First-principles data

compound	symmetry	method	remark	result
MnFe$_3$	P2/m, No. 10	AM05	another spin order may be lower	total magnetic moment per formula unit 7.10 μB
orthorhombic ErNbO4	Cmmm	GGA-PBE	another spin order may be lower	magnetic moment 3.0 μB per formula unit
Ba2InRuO6	P-3m1	r2SCAN meta-GGA	-	total magnetic moment 0.00 μB/formula unit
LiZrCoPb	P4222	BEEF-vdW	another spin order may be lower	magnetic moment 0.59 μB per formula unit
FeCo$_6$Ni	Pm, No. 6	GGA-PBEsol	another spin order may be lower	magnetic moment 12.71 μB/formula unit
BaInAlTe$_4$	P4/nbm, No. 125	r2SCAN meta-GGA	-	total spin moment 0.00 μB/formula unit
TiTaMoCo	F-43m	r2SCAN meta-GGA	-	total spin moment per formula unit 0.00 μB
FeSn	Cmmm, No. 65	AM05	another spin order may be lower	total magnetic moment 1.93 μB/formula unit
Th$_3$GeS$_2$	I4/mmm, No. 139	GGA-PBE	-	net magnetic moment 0.00 μB/formula unit
KCu$_2$P$_4$	I4/mmm, No. 139	r2SCAN meta-GGA	-	net moment 0.00 μB per formula unit
Sr2LaFeO6	R-3	GGA-PBE	another spin order may be lower	magnetic moment 3.0 μB per formula unit
RbOCN	P4/mmm, No. 123	r2SCAN meta-GGA	-	magnetic moment 0.00 μB per formula unit